* AgIn₂ (P6₃/mmc): MACE-MPA-0 (machine-learned potential) conventional cell volume 140.5 Å³, number of formula units Z 2, volume per atom 23.42 Å³
* WTiPt₂ (Cmmm): SevenNet-l3i5 (machine-learned potential) cell volume V (8 atoms) 123.4 Å³